Crystal	Symmetry	Functional	Result
Ba3PbCu4Te8	I4mm	MACE-MPA-0 (machine-learned potential)	cell volume V 1005 Å³; number of atoms in the cell 32
YAlN2	P3m1	LDA	cell volume V (4 atoms) 55.26 Å³
BaCd3Te4	P4/mmm, no. 123	r²SCAN	cell volume V (8 atoms) 262.5 Å³
PtNiPb2O6	R3, no. 146	r²SCAN	cell volume V (hexagonal axes) 374.8 Å³; number of atoms in the cell 30; volume per atom 12.49 Å³